DFT results

At the DFT-PBEsol level, tetragonal scandium rhodium gold boride (Sc2Rh4Au2B) (space group #139) shows a mean atomic volume of 14.6 Å^3/atom.
According to DFT-r2SCAN, LaRhZnSi2 (space group I-4m2) has a mean atomic volume of 17.8 Å^3/atom.
According to DFT-PBEsol, rhombohedral Ga4AlN2As3 (space group #160) has a mean atomic volume of 17.6 Å^3/atom.
At the rev-vdW-DF2 level, tetragonal calcium silver indium silicide (CaAgInSi2) (space group #119) shows a mean atomic volume of 20.9 Å^3/atom.